1. K2 Te2 Zn1 (P-4m2, #115): the Wannier-Mott model (on r2SCAN's masses and permittivity) (remark: by the Wannier-Mott model) calculated electron–hole binding energy counted in the optical gap E_opt 0.07 eV
2. B2 Ca1 S4 (P2_1/c, #14): r2SCAN ratio of bulk to shear moduli (K/G) 1.81, longitudinal wave speed cL 5.95 km s⁻¹, transverse sound velocity 3.36 km s⁻¹, mean acoustic wave velocity 3.73 km s⁻¹, T_Debye 425 K, minimum phonon thermal conductivity 1.0 W/m·K
3. wurtzite ZnO (P63mc), Ag on Zn's site next to Na on Zn's site: HSE06 spin magnetic moment in the 0 charge state 2 μB, spin magnetic moment in the -1 charge state 1 μB, spin magnetic moment in the -2 charge state 0 μB
4. cubic NiAl(110)/tetragonal Ti3Ge(110) interface: r2SCAN+rVV10 interfacial work of separation 2.98 J/m², closest atomic contact across the interface 2.43 Å, Φ(NiAl) − Φ(Ti3Ge) 1.22 eV
5. Ti1 W3 (Fm-3m, #225), on the lattice of W3Mo: mBEEF (remark: doubtful) D(E) averaged from about 0.2 eV below to about 0.2 eV above EF 0.757 states/eV per atom
6. Al3 Ca1 Pd3 Y2 (Amm2, #38): r2SCAN width of the hyperbolic region 0.00 eV, mean imaginary dielectric constant ε₂ due to interband transitions at wavelengths of 800 to 2500 nm 34
7. K1 Mo1 Na1 O4 (P2_1/m, #11): r2SCAN shifted to the HSE06 gap real part of the refractive index for E ∥ b at 589 nm 1.72, c-axis refractive index at 589 nm 1.74, refractive index n at 589 nm for polarisation normal to (100) 1.79
8. Na1 P3 Zn4 (R-3m, #166): r2SCAN volume per atom 18.4 Å3/atom
9. Mn7S2Te5 (R3m), on the lattice of Zn7S2Te5: PBEsol D(E) averaged from about 0.4 eV below to about 0.4 eV above EF 0.785 states/eV per atom, spin polarization near the Fermi level -29.38 %, max. atomic spin moment ms 4.177 μB
10. Ca2 Ni1 O6 V1 (P2_1/m, #11): r2SCAN+U shear elastic modulus 71.9 GPa, E-modulus 189 GPa, Poisson's coefficient ν 0.31, mass per unit volume 4.49 g cm⁻³, bulk modulus (K) 168 GPa, universal anisotropic index 0.83
11. In2 Ir2 Mg1 (Immm, #71): r2SCAN partial DOS of Ir 5d states at EF per eV and Ir atom 0.41, partial DOS of In 5s states at EF per eV and In atom 0.045, partial DOS of In 5p states at EF per eV and In atom 0.25
12. Au2 Hf1 Zn1 (Fm-3m, #225): r2SCAN bulk modulus B0 154 GPa
13. Al3 Ni1 Pd1 Pt1 Zr3 (P-6, #174): MACE-MPA-0 (machine-learned potential) minimum optical phonon frequency ω_min at the Γ point (imaginary modes negative) 99.85 1/cm
14. La5Ru2 (C2/c): r2SCAN avg. Bader vol. (La) 29.3 Å³, avg. Bader vol. (Ru) 32.2 Å³
15. As2 Ba2 S5 (Pca2_1, #29), (210) face, terminated by Ba (out of Ba4S2) over S, S (out of AsS3), a half layer of S, AsS2 (out of AsS3), AsS2, Ba3S2 (out of Ba4S2) and As: r2SCAN+rVV10 surface energy γ 0.47 J/m²
16. Ir1 Sr3 (P6_322, #182): HSE06 elastic tensor component C33 42.64 GPa, elastic tensor component C44 14.33 GPa, Poisson's ratio (Voigt–Reuss–Hill average) 0.254, polycrystalline P-wave velocity 2.911 km s⁻¹, S-wave velocity of the polycrystalline material 1.672 km s⁻¹, Debye temperature from elastic wave velocities 160.8 K